Computed values

At the r2SCAN meta-GGA level, Y3Sb5O12 in I-43m (remark: signs depend on the cell's orientation) shows a piezoelectric strain coefficient (d14) of 6.2 pC/N.
At the HSE06 hybrid DFT level, Li4As2O7 in P-1 shows a calculated band gap of 6.05 eV.
According to r2SCAN meta-GGA, YSc2 in R-3m has a resistivity times mean free path along worst axis of 71.4 ×10⁻¹⁶ Ω m².
Experiment gives undoped S (native sulfur, Fddd) a band gap of 2.6 eV (approximate). According to DFT-LDA, a Cd_{S} center (site 1 of 2) in S in P3221 (11.1% Cd) has a calculated widest gap near the Fermi level of 0.753 eV and a calculated gap between filled and empty levels of 0.753 eV.
According to r2SCAN meta-GGA, Ba4Pd2PtO10 in P21/c has a nearest neighbours (Pd–O) of 1.97 Å, a nearest neighbours (Pt–O) of 2.02 Å and a nearest neighbours (Ba–O) of 2.53 Å.
At the r2SCAN+U level, a randomly mixed alloy of LaTi0.25Pd0.75O3 in Pnma shows a volume of 13.1 Å³ per atom.
According to HSE06 hybrid DFT, Cd2SeS in Pna21 has a net moment of 0.00 μB per atom.
According to r2SCAN meta-GGA, CaCoIr in Imma has a bulk modulus of 122 GPa.